DFT results

PET-OMAD-S (machine-learned potential) run on SnSi5 [I-4m2], +1.2% uniaxial strain along [110] finished: strain energy Es = 0.773 meV per atom, uniaxial stress σ (positive in tension) = 0.939 GPa
r2SCAN shifted to the HSE06 gap run on CaSO4 [Pmn21] finished: refractive index extrapolated to infinite wavelength = 1.62, optical dielectric constant = 2.62, 589 nm refractive index = 1.63, birefringence Δn at long wavelengths = 0.015, birefringence value (Δn) at λ = 589 nm = 0.015, Abbe number Vd = 80 [measured: CaSO4 (anhydrite, Cmcm): refractive index 1.575 (at 589 nm, single listed index), electronic permittivity 2.5 (polycrystal, optical frequencies), size of the birefringence 0.044 (at 589 nm, gamma minus alpha)]
r2SCAN with HSE06 band edges run on trirutile ZnTa2O6, Co atom occupying a Zn lattice site (remark: further charges may be stable) finished: transition level ε(+3/+2) measured from the VBM = 0.69 eV, transition level ε(+3/+2) measured down from the CBM = 3.78 eV, transition level ε(+2/+1) measured from the VBM = 1.04 eV, transition level ε(+2/+1) measured down from the CBM = 3.43 eV, transition level ε(+1/0) measured from the VBM = 1.56 eV, transition level ε(+1/0) measured down from the CBM = 2.91 eV
r2SCAN with spin–orbit coupling run on CaHf(SO4)3 [R3c] finished: valence-band spin-splitting energy = 0.00 meV, spin-splitting energy ΔE (CB) = 0.00 meV
DFT (r2SCAN) run on Gd2Ge2O7 [P1] finished: bulk modulus divided by modulus of rigidity = 2.91, longitudinal sound velocity vL = 5.26 km/s, shear sound velocity = 2.55 km/s, average speed of sound = 2.87 km/s, TD = 363 K, lower limit of lattice thermal conductivity = 1.0 W/(m K)
r2SCAN+rVV10 run on Ba2PdBi6 [P-3m1] finished: unscreened Drude plasma energy = 3.75 eV, smallest principal Drude plasma energy ħω_p = 3.03 eV, lowest-energy plasmon = 10.57 eV, LSPR quality factor −ε′/ε″ (λ = 633 nm) = 0.51, solar absorptance αs (opaque) = 34 %, daylight transmittance of a 10 nm film = 26 %
DFT (r2SCAN) run on Au3In2Ga2 [C2/m] finished: N(EF) with SOC = 0.32 per eV per atom
DFT (r2SCAN) run on Ag2Cu3In [Cm], (010) surface, 7.6 Å film (remark: doubtful) finished: near-Fermi-level density of states (DOS, window half-width ≈ 0.2 eV) = 0.338 states/eV per atom